When Sc₃CoAg₂ (Cmmm) is calculated with r²SCAN, the Sc 3d PDOS at E_F (states/eV/Sc atom) is 0.72, the Co 3d PDOS at E_F (states/eV/Co atom) is 0.27 and the Ag 4d PDOS at E_F (states/eV/Ag atom) is 0.073.
We ran HISS+SOC on the PtAl₄Ge(101) surface (P4/mmm) (film 6.9 angstroms in thickness) (remark: doubtful: it includes the strain energy of another functional's geometry) and found that its γ_surf is 1.01 J m-2.
When CaYMg₂Au₄ (P4/mmm) is calculated with r²SCAN, the intraband plasma frequency is 6.26 eV, the square root of the mean-square Fermi velocity is 7.75 ×10⁵ m/s, the product of resistivity and mean free path is 10.5 ×10⁻¹⁶ Ω m², the smallest principal plasma frequency is 6.20 eV, the ω_p,max is 6.37 eV and the figure of merit ρλ along the optimal transport axis is 10.1 ×10⁻¹⁶ Ω m².
We ran PBEsol+DMFT at 600 K with a fixed double counting on Mn3V2O8 (Cmce) (double counting: fixed, bands: pbesol, kelvin: 600) and found that its magnetic-ion PDOS normalized to the total DOS at the poorer DMFT gap edge (0 when the gap is absent or determined by a wide band) is 2 %.
When KLiInI₃ (P2₁/m) is calculated with r2SCAN+rVV10, the NN Li–I separation is 2.71 Å, the NN In–I separation is 3.18 Å and the NN K–I separation is 3.48 Å.
We ran r²SCAN on MoCr₃Pd₁₂ (P4/mmm) and found that its Mo 4d orbital occupancy per atom is 5.0, its band center ε_4d − E_F of occupied Mo states is -3.10 eV, its Cr 3d orbital occupancy per atom is 4.8, its band center ε_3d − E_F of occupied Cr states is -1.80 eV, its Pd 4d orbital occupancy per atom is 9.3 and its band center ε_4d − E_F of occupied Pd states is -2.97 eV.
We ran r²SCAN on AgZn₂AlTe₄ (I4̄2m) and found that its r2SCAN high-frequency relative permittivity is 7.81.
When AgZnGaS₃ (Cm) is calculated with ensemble Monte Carlo (on r2SCAN's valleys corrected by HSE06), the electron velocity roll-off from the peak field E_p to 2E_p is 20 %, the peak electron drift velocity is 1.87 10⁷ cm/s, the field required for 90% of maximum electron velocity is 44 kV/cm, the electron drift mobility in the field direction from Monte Carlo simulation is 600 cm²/Vs, the electron peak-velocity field is 59 kV/cm and the average electron energy at 20 kV/cm is 0.052 eV.
When Ag2GeO3 (Cmc21) is calculated with r²SCAN, the O 2p orbital occupancy per atom is 5.0 and the oxygen 2p band centre (filled states only, valence band top at zero) is -3.70 eV.
When conduction electrons in MgSn₂O₅ (Cmcm) is calculated with r2SCAN + spin-orbit coupling, the maximum power factor divided by relaxation time at 300 K is 2.3 ×10¹⁰ W/(m K² s), the maximum power factor divided by relaxation time at 600 K is 6.2 ×10¹⁰ W/(m K² s) and the maximum power factor divided by relaxation time at 900 K is 11 ×10¹⁰ W/(m K² s).
We ran r²SCAN on zinc metavanadate (ZnV₂O₆) (P1̄) and found that its mean vibrational wavenumber of the Zn sublattice is 170 cm⁻¹, its mean vibrational wavenumber of the V sublattice is 376 cm⁻¹ and its mean vibrational wavenumber of the O sublattice is 448 cm⁻¹.
Measurements on GdAlO3 (orthorhombic perovskite, Pnma) find a Curie-Weiss temperature of -4.6 K. Measurements on GdAlO3 (perovskite type, Pnma) find a Néel temperature of 4 K. When gadolinium orthoaluminate (GdAlO₃) (R3̄c) is calculated with r²SCAN, the Néel temperature T_N is 7.6 K, the mean-field critical temperature is 10 K, the Curie-Weiss temperature θ_CW is -7.7 K, the magnon band width is 0.80 meV, the max. magnon speed is 0.26 km s⁻¹ and the min. magnon speed is 0.20 km s⁻¹.